GeSe2 in #43, Ge and Se on each other's sites, charge: 0 by r²SCAN+rVV10 (remark: ends as another defect, in which an exchanged atom lies far from the site that it was given) → energy cost of swapping two nearby atoms 2.50 eV
tetradymite-type Sb2Te2Se in R-3m, Sb and Te on each other's sites, charge: 0 by r²SCAN+rVV10 → energy cost of swapping two nearby atoms 1.06 eV